Simulation summary

crystal	space group	functional	result
Co2B	I4/mcm	r2SCAN meta-GGA	volume of the unit cell 103.2 Å³; number of formula units Z 4; volume per atom 8.600 Å³
delafossite CuLaO<sub>2</sub>	R-3m	r2SCAN meta-GGA	volume of the unit cell (hexagonal axes) 217.1 Å³; number of atoms in the cell 12; volume per atom 18.09 Å³
AgCuAl2Te4	I-42m	DFT-LDA	cell volume V (Z = 2) 438.1 Å³
ilmenite-type zinc metatitanate	R-3	vdW-DF3-opt2	conventional cell volume (hexagonal axes, 30 atoms) 311.4 Å³
KPtS6I	P312	GGA-PBEsol	unit cell volume (Z = 1) 242.8 Å³; volume per atom 26.98 Å³
CoMg<sub>2</sub>NiSb<sub>2</sub>	Ibam	GGA-PBEsol	conventional cell volume (24 atoms) 429.5 Å³
chalcopyrite-type zinc germanium phosphide	-	GAM	cell volume 328.0 Å³; number of formula units Z 4; volume per atom 20.50 Å³
akimotoite (MgSiO3)	R-3	SevenNet-0 (machine-learned potential)	volume of the conventional unit cell (hexagonal axes) 272.3 Å³; number of formula units Z 6; volume per atom 9.078 Å³
NiZr<sub>2</sub>	I4/mcm	PET-OMAD-S (machine-learned potential)	unit cell volume (12 atoms) 212.1 Å³
ordered Mg<sub>0.2</sub>Hg<sub>0.8</sub>S	R3m	GGA-PBE	cell volume V (hexagonal axes) 785.9 Å³; number of atoms in the cell 30
Co<sub>8</sub>MoNb<sub>3</sub>	P-4m2	MACE-MPA-0 (machine-learned potential)	unit cell volume (12 atoms) 151.2 Å³
Ca<sub>3</sub>GaLaSb<sub>4</sub>	Pmn2<sub>1</sub>	r2SCAN meta-GGA	volume of the conventional unit cell (Z = 2) 565.0 Å³
HgK<sub>2</sub>SiTe<sub>4</sub>	I-42m	GGA-PBEsol	unit-cell volume (Z = 2) 512.6 Å³
In<sub>2</sub>N<sub>4</sub>ScY	Pm	GGA-PBEsol	conventional cell volume (Z = 2) 202.7 Å³; volume per atom 12.67 Å³
zirconium tetrachloride (ZrCl<sub>4</sub>)	P2/c	PET-OMat-S+D3(BJ) (machine-learned potential)	volume of the conventional unit cell 276.6 Å³; number of formula units Z 2; volume per atom 27.66 Å³
CrF<sub>6</sub>Ni	Pn-3	r2SCAN+U	unit cell volume 393.6 Å³; number of atoms in the cell 32; volume per atom 12.30 Å³